DFT results

crystal  symmetry  functional  remark  result
VPd2 on ZnS(001)  -  DFT-r2SCAN  -  interfacial energy 1.01 J m⁻²
BaAg2  P6/mmm  r2SCAN+SOC  doubtful: it includes the strain energy of another functional's geometry  heat of formation -0.3 eV per atom